First-principles data

AgIn$_2$Te$_4$ (space group I-4, No. 82) | r²SCAN+rVV10 | optical absorption per unit volume of a small spherical particle in water between 400 and 700 nm: 7.9 μm²/μm³ | optical absorption per unit volume of a small spherical particle in water between 700 and 1350 nm: 10 μm²/μm³
BaMgPt$_2$Si$_2$ (space group P-3m1, No. 164) | DFT-r2SCAN | optical absorption per unit volume of a small spherical particle in water between 400 and 700 nm: 25 μm²/μm³ | optical absorption per unit volume of a small spherical particle in water between 700 and 1350 nm: 4.7 μm²/μm³
Y$_4$GaTe$_2$S (space group P2/m, No. 10) | r²SCAN+rVV10 | optical absorption per unit volume of a small spherical particle in water between 400 and 700 nm: 19 μm²/μm³ | optical absorption per unit volume of a small spherical particle in water between 700 and 1350 nm: 10 μm²/μm³
Y8MgS4 (space group I4/m) | r²SCAN+rVV10 | optical absorption per unit volume of a small spherical particle in water between 400 and 700 nm: 26 μm²/μm³ | optical absorption per unit volume of a small spherical particle in water between 700 and 1350 nm: 9.1 μm²/μm³